At the r2SCAN+rVV10 level, PtGeSeS2 (C2/m) (T = 600 K) shows a median velocity of phonons carrying heat along the best-conducting direction of 2.6 km/s and a median lifetime of heat-carrying phonons along the direction of highest thermal conductivity of 13 ps.